DFT results

orthorhombic BaSrSi (space group #62); DFT (r2SCAN); band center of the strongest IR absorption: 160 cm-1; I$_{IR}$ of the strongest band: 573 km/mol; combined IR intensity of all vibrational modes: 1864 km/mol; maximum polar-mode LO frequency ω$_{LO}$: 235 cm-1
monoclinic Ba$_{2}$TiSe$_{4}$ (space group #11); r2SCAN+rVV10 and r2SCAN; band center of the strongest IR absorption: 362 cm-1; I$_{IR}$ of the strongest band: 227 km/mol; combined IR intensity of all vibrational modes: 1228 km/mol; maximum polar-mode LO frequency ω$_{LO}$: 383 cm-1
LiNd2IrO6 (space group P21/c); r2SCAN and HSE06; band center of the strongest IR absorption: 563 cm-1; I$_{IR}$ of the strongest band: 798 km/mol; combined IR intensity of all vibrational modes: 8907 km/mol; maximum polar-mode LO frequency ω$_{LO}$: 703 cm-1
hexagonal Ba$_{2}$La$_{3}$Si$_{3}$O$_{12}$F (space group #176); DFT (r2SCAN); band center of the strongest IR absorption: 905 cm-1; I$_{IR}$ of the strongest band: 5169 km/mol; combined IR intensity of all vibrational modes: 15095 km/mol; maximum polar-mode LO frequency ω$_{LO}$: 984 cm-1
orthorhombic CaRu$_{2}$O$_{6}$ (space group #62); r2SCAN and HSE06; band center of the strongest IR absorption: 162 cm-1; I$_{IR}$ of the strongest band: 3703 km/mol; combined IR intensity of all vibrational modes: 21693 km/mol; maximum polar-mode LO frequency ω$_{LO}$: 807 cm-1
EuCl2 (space group Pnma); r2SCAN+rVV10 and HSE06; band center of the strongest IR absorption: 122 cm-1; I$_{IR}$ of the strongest band: 119 km/mol; combined IR intensity of all vibrational modes: 402 km/mol; maximum polar-mode LO frequency ω$_{LO}$: 246 cm-1
wurtzite BP (space group P63mc); DFT (r2SCAN); band center of the strongest IR absorption: 815 cm-1; I$_{IR}$ of the strongest band: 58.3 km/mol; combined IR intensity of all vibrational modes: 86.1 km/mol; maximum polar-mode LO frequency ω$_{LO}$: 820 cm-1 [experiment: BP (zincblende, F-43m): zone-centre LO phonon 103.4 meV, or 834 cm⁻¹ (300 K, Raman)]
ScSe2 (space group P-1); r2SCAN+rVV10 and r2SCAN; band center of the strongest IR absorption: 227 cm-1; I$_{IR}$ of the strongest band: 601 km/mol; combined IR intensity of all vibrational modes: 1260 km/mol; maximum polar-mode LO frequency ω$_{LO}$: 322 cm-1
HfS2 (space group P63/mmc); r2SCAN+rVV10 and r2SCAN; band center of the strongest IR absorption: 158 cm-1; I$_{IR}$ of the strongest band: 1744 km/mol; combined IR intensity of all vibrational modes: 1800 km/mol; maximum polar-mode LO frequency ω$_{LO}$: 329 cm-1
hexagonal MoBr$_{3}$ (space group #193); r2SCAN+U+rVV10 and HSE06; band center of the strongest IR absorption: 208 cm-1; I$_{IR}$ of the strongest band: 203 km/mol; combined IR intensity of all vibrational modes: 309 km/mol; maximum polar-mode LO frequency ω$_{LO}$: 263 cm-1
alpha-Gd$_{2}$S$_{3}$; r2SCAN and PBEsol; band center of the strongest IR absorption: 202 cm-1; I$_{IR}$ of the strongest band: 625 km/mol; combined IR intensity of all vibrational modes: 2596 km/mol; maximum polar-mode LO frequency ω$_{LO}$: 337 cm-1
SrSnO3 (space group Imma); DFT (r2SCAN); band center of the strongest IR absorption: 635 cm-1; I$_{IR}$ of the strongest band: 508 km/mol; combined IR intensity of all vibrational modes: 3682 km/mol; maximum polar-mode LO frequency ω$_{LO}$: 748 cm-1